First-principles data

r²SCAN run on HfTiSi (space group I4/mmm, #139) finished: cell volume V = 204.8 Å³, number of formula units Z = 4